Crystal & Space group & Case & Functional & Remark & Result \\
\hline
CaNiCuSi2 & I-4m2 & - & DFT-PBEsol & - & min. optical phonon freq. at Γ (imag. as negative) 115.5 cm⁻¹; phonon contribution to the basal-plane electrical resistivity at room temperature 14.21 micro-ohm cm; ρ_c (phonon-limited, 300 K) 10.60 micro-ohm cm; electron-phonon mass enhancement parameter λ 0.338; electron mean free path at room temperature 8.494 nm \\
SrRhPdSb2 & P4/nmm, no. 129 & - & DFT-r2SCAN & - & unscreened Drude plasma energy 4.58 eV; minimum Drude plasma frequency over polarization directions 3.42 eV; energy of the lowest-lying plasmon 14.15 eV; localized surface plasmon resonance quality factor −ε_1/ε_2 at 633 nm 0.90; absorptance averaged over the solar spectrum in the opaque limit 41 %; luminous transmittance of a 10 nm thick film 55 % \\
MgRh6P4 & P-6m2, no. 187 & - & DFT-r2SCAN & - & lightness (L*) 73; a* value 3; b* -1; chroma (C*_ab) 3 \\
Sr2Ag7Al3 & P2/m, no. 10 & - & DFT-r2SCAN & - & interband part of Im ε(ω) at a photon energy of 3 eV 7.3; interband part of Im ε(ω) at a photon energy of 5 eV 4.6 \\
Cr2FeB2 & Cmmm, no. 65 & - & DFT-r2SCAN & - & V/N 9.0 Å³/atom \\
ordered YAgSe0.5S1.5 & Cm, no. 8 & - & DFT-r2SCAN & - & CBM effective mass 0.48 m0 \\
Mg2Te3O8 & C2/c & at 600 K & DFT-r2SCAN & - & grain-interior phonon thermal conductivity parallel to a at 100 nm grain size 1.8 W/mK; κ_L along b in a single 100 nm grain 1.3 W/mK; lattice thermal conductivity κ_L of an individual 100 nm crystallite along the c axis 1.9 W/mK \\
HfVGe & I4/mmm, no. 139 & - & DFT-r2SCAN & - & DOS at E_F with SOC 0.33 per eV per atom \\
C18H9F4N3O4 & P-1 & - & r2SCAN+rVV10 & - & E_hull 429 meV per atom; cohesion energy 5.24 eV per atom; ρ 1.69 g/cm³ \\
Ag(111)/Rb2S(111) & - & - & r2SCAN+rVV10 & - & closest atomic contact across the interface 3.28 Å; interfacial dipole energy 1.73 eV \\
Zr3VFe4 & P4/mmm, no. 123 & - & DFT-r2SCAN & - & lightness (L*) 77; a* value 0.00; b* 2; chroma (C*_ab) 2 \\
interface between Cd(0001) and Mo2C(111) (ζ-Fe2N structure) & - & - & r2SCAN+rVV10 & - & interfacial cleavage energy 2.29 J m⁻²; effective work of adhesion min(W_sep, 2γ_metal) 0.92 J m⁻²; Young's contact angle 0 deg; film–substrate separation 1.54 Å \\
BaLa4Ag5 & P4/mmm, no. 123 & - & DFT-r2SCAN & - & unscreened Drude plasma energy 3.97 eV; minimum Drude plasma frequency over polarization directions 3.03 eV; energy of the lowest-lying plasmon 10.14 eV; localized surface plasmon resonance quality factor −ε_1/ε_2 at 633 nm 0.12; absorptance averaged over the solar spectrum in the opaque limit 43 %; luminous transmittance of a 10 nm thick film 38 % \\
diyttrium tricarbonate & I213, no. 199 & Li interstitial, Δμ at the growth limit of lowest defect ΔH_f & r2SCAN with HSE06 band edges & further charges may be stable & ΔE_f(q = +1) with the Fermi energy at the VBM -3.08 eV; ΔE_f(q = 0) with the Fermi energy at the VBM 2.80 eV \\
ScAg3Al2 & P63/mmc, no. 194 & - & DFT-r2SCAN & - & real part of the dielectric function at 633 nm -3.7; Im(ε) at 633 nm 15 \\
TaCoAs & Pnma, no. 62 & - & DFT-r2SCAN & - & DOS at E_F with SOC 0.40 per eV per atom \\